| Formula | Symmetry | Functional | Remark | Result |
|---|---|---|---|---|
| AuSeCl | P-1 | HSE06+D3(BJ) | - | theoretical Eg 1.17 eV |
| orthorhombic ordered Zn0.5Cd0.5At2 | P2221 | DD-RSH-CAM | - | theoretical Eg 3.20 eV |
| tetragonal ScW | P4/nmm | HSE06 | doubtful: it includes the strain energy of another functional's geometry | formation energy from the elements 0.13 eV/atom |
| hexagonal Al6Ga2Mn | P-62m | r2SCAN | metallic, and in good metals electrons carry most of the heat | bulk/shear modulus ratio 2.55; compressional wave velocity 5.58 km s⁻¹; speed of sound (transverse waves) 2.83 km s⁻¹; average sound velocity 3.17 km s⁻¹; Debye temperature 378 K; lower limit of lattice thermal conductivity 1.0 W/(m·K) |